{"formula": "InSiP₃", "sg": "Pnma", "xc": "r2SCAN + SOC", "remark": "The undoped crystal's own electrons and holes change the coefficient by 10 μV/K or more up to 10¹⁸ per cm³ at 300 K, up to 10¹⁹ at 600 K and up to 10²⁰ at 900 K, and the second set's often at heavier doping and lower temperature too. Those values, of which some even have their sign reversed, hang on the gap, and on giving electrons and holes the same relaxation time. r2SCAN usually makes a gap too narrow. HSE06 gives these bands a gap of 0.50 eV", "thermoelectric power of the undoped crystal parallel to the a axis at 300 K [uV/K]": -250, "thermoelectric power of the undoped crystal parallel to the a axis at 600 K [uV/K]": -149, "thermoelectric power of the undoped crystal parallel to the a axis at 900 K [uV/K]": -106, "intrinsic b-axis thermopower at 300 K [uV/K]": -210, "intrinsic b-axis thermopower at 600 K [uV/K]": -169, "intrinsic b-axis thermopower at 900 K [uV/K]": -162}